According to r²SCAN, theta-Al2O3 (space group C2/m) has a unit-cell volume of 187.4 Å³ and a number of atoms in the cell of 20. At the Stillinger-Weber (force field) level, ZnCdSe$_2$ (space group #160) shows a unit-cell volume (hexagonal axes) of 300.9 Å³ and a number of formula units Z of 3. According to PET-OMAD-S (machine-learned potential), AlGa$_5$P$_6$ (space group #21) has a cell volume of 484.0 Å³, a number of formula units Z of 2 and a volume per atom of 20.17 Å³. At the r²SCAN level, PdLa$_2$Ca (space group #62) shows a unit-cell volume of 514.7 Å³, a number of formula units Z of 4 and a volume per atom of 32.17 Å³. According to GGA-PBEsol, K$_2$S$_3$ (space group #36) has a volume of the conventional unit cell of 523.3 Å³ and a number of formula units Z of 4. According to GGA-PBEsol, RuSb (space group #62) has a cell volume of 145.1 Å³ and a number of atoms in the cell of 8. At the r²SCAN level, Ti2Nb4Ni9 (space group C2/m) shows a unit cell volume of 393.7 Å³ and a number of atoms in the cell of 30. At the r²SCAN level, K$_3$BP$_2$ (space group #15) shows a volume of the conventional unit cell (24 atoms) of 695.3 Å³ and a volume per atom of 28.97 Å³. At the r²SCAN level, V$_3$Ta$_2$TiN$_6$ (space group #156) shows a cell volume V (12 atoms) of 114.2 Å³. At the r²SCAN level, Ga$_{12}$AgY$_3$ (space group #123) shows a volume of the unit cell of 301.1 Å³, a number of formula units Z of 1 and a volume per atom of 18.82 Å³. At the LDA level, PbPdTi (space group #216) shows a conventional cell volume (12 atoms) of 234.2 Å³. At the PET-OMat-S (machine-learned potential) level, AuCl (space group P63mc) (remark: doubtful: it relaxed to a cell whose proportions differ from the given one's by over 8%) shows a unit cell volume (4 atoms) of 99.29 Å³ and a volume per atom of 24.82 Å³. According to rVV10, In$_2$Sb$_2$Te$_5$S (space group #8) has a conventional cell volume of 644.6 Å³ and a number of atoms in the cell of 20. According to PET-OMat-S (machine-learned potential), Ti2MnRh2CoAl2 (space group P-4m2) has a cell volume V (8 atoms) of 107.1 Å³. At the HSE level, Ta$_3$GaO$_9$ (space group #51) shows a cell volume of 314.9 Å³ and a number of formula units Z of 2. At the r²SCAN level, 2H-AlCuO$_2$ shows a unit cell volume (8 atoms) of 79.16 Å³.